Fm-3m Au(110) on R-3 ZnPtF6(12-32) / r²SCAN+rVV10 / shortest distance across the interface: 2.39 angstrom / interface dipole barrier: -1.68 eV
low quartz (silicon dioxide), C dopant on a Si site neighboring a C dopant on a Si site / r2SCAN / association energy (C_Si[0] + C_Si[+1] → (C_Si–C_Si)[+1], > 0 is attractive): 1.22 eV